Computed values

r2SCAN gives AuVS2 in R-3m an enthalpy of formation of -0.75 eV atom⁻¹.
r2SCAN predicts that Ba4NpN5 in I4 has an electron effective mass in the ab plane of 4.1 m_0 and a m_e* along c of 8.4 m_0.
r2SCAN predicts that LaFeRhSi2 in I-4m2 has a density of electronic states at ε_F of 0.58 per eV per atom.
r2SCAN+SOC predicts that the (11-20) face of YSc2Pd4Zn in R-3m (thickness t = 6.8 Å) has a work function Φ of 3.62 eV.